First-principles data

We ran DFT-LDA on ScBN₂ (P-3m1, no. 164) and found that its unit cell volume (Z = 2) is 75.28 Å³.
We ran DFT (PBEsol) on Pb2ZrSnO6 (Pmm2) and found that its cell volume is 140.8 Å³ and its number of atoms in the cell is 10.